First-principles data

PtSnS3 (Pnma, orthorhombic), 119Sn Mössbauer spectrum by r2SCAN+rVV10 => Sn IS vs. CaSnO3 or SnO2 3.32 mm/s, quadrupolar splitting for Sn 1.56 mm/s, principal EFG component V_zz at the Sn site -17.4 ×10²¹ V/m², asymmetry parameter η of the Sn EFG tensor 0.71